Simulation summary

DFT-r2SCAN gives Sc₄Pd₅Cu in P4/mmm, tetragonal a density of electronic states at ε_F of 0.56 per eV per atom.
DFT-r2SCAN gives ScMnCoSi2 in I-4m2 a density of electronic states at ε_F of 0.40 per eV per atom.
DFT-r2SCAN predicts that inverse perovskite Ti₃InN has a density of electronic states at ε_F of 0.43 per eV per atom.
DFT-r2SCAN gives Hf₂Cr₃Al in R-3m, rhombohedral a density of electronic states at ε_F of 0.80 per eV per atom.
DFT-r2SCAN predicts that LaIr₂Si in Cmcm, orthorhombic has a density of electronic states at ε_F of 0.40 per eV per atom.
DFT-r2SCAN gives WNi₁₂Ga₃ in P4/mmm, tetragonal a density of electronic states at ε_F of 0.35 per eV per atom.
DFT-r2SCAN gives NiRhIr₂ in I-4m2, tetragonal a density of electronic states at ε_F of 1.09 per eV per atom.
DFT-r2SCAN gives NbNiP in Pnma a density of electronic states at ε_F of 0.17 per eV per atom.